| Crystal | Method | Ideal work of separation (W_sep) [J/m²] | d_min (film–substrate) [Å] | Interface dipole [eV] |
|---|---|---|---|---|
| F-43m SiC(110) on F-43m AlP(110) | r2SCAN+rVV10 | 2.46 | 1.91 | 0.309 |